First-principles data

At the DFT (r2SCAN) level, Ta₅W₃ (No. 123) shows a cell volume V (Z = 1) of 136.9 Å³ and a volume per atom of 17.11 Å³.

According to DFT (PBE), FeOCl-type titanium(III) oxychloride has a cell volume V of 112.9 Å³, a number of formula units Z of 2 and a volume per atom of 18.81 Å³.

According to B3LYP, CaTiO3 (R-3c) has a cell volume V (hexagonal axes) of 341.7 Å³ and a number of atoms in the cell of 30.

According to DFT (r2SCAN), GaAl₂P₃ (No. 119) has a cell volume V of 244.9 Å³ and a number of formula units Z of 2.

At the DFT (PBEsol) level, CoAg₃Cu₂ (No. 12) shows a cell volume V of 167.3 Å³ and a number of atoms in the cell of 12.

According to DFT (r2SCAN), Ba₂TaMoO₆ (No. 51) has a cell volume V of 275.0 Å³ and a number of atoms in the cell of 20.

According to DFT (PBEsol), wurtzite GaN (P63mc) has a cell volume V of 46.06 Å³ and a number of atoms in the cell of 4.

At the hybrid DFT (HSE06) level, Mg₈Pt₄Pd₂ZnCu (No. 10) shows a cell volume V (Z = 1) of 253.5 Å³.

At the SevenNet-0 (machine-learned potential) level, CaHgIn₂F₁₀ (No. 2) shows a cell volume V of 236.7 Å³ and a number of atoms in the cell of 14.

At the r2SCAN+rVV10 level, Ba11Ca6MgB12N24 (Cm) shows a cell volume V of 1768 Å³, a number of formula units Z of 2 and a volume per atom of 16.37 Å³.

At the DFT (r2SCAN) level, Sc4CS3 (Cmmm) shows a cell volume V of 265.7 Å³ and a number of formula units Z of 2.

According to WC, BaLi₂Se₂ (No. 139) has a cell volume V of 226.2 Å³ and a number of atoms in the cell of 10.

At the DFT (PBEsol) level, InAl₃As₄ (No. 25) shows a cell volume V of 192.2 Å³, a number of formula units Z of 1 and a volume per atom of 24.03 Å³.

According to r2SCAN+rVV10, SrCaAuP (No. 8) has a cell volume V (16 atoms) of 462.0 Å³.

At the r2SCAN+rVV10 level, La₂Pt₈NiPd (No. 194) shows a cell volume V (24 atoms) of 431.4 Å³ and a volume per atom of 17.97 Å³.

At the SevenNet-0 (machine-learned potential) level, Ba₂TlNbO₆ (No. 87) shows a cell volume V of 311.5 Å³ and a number of atoms in the cell of 20.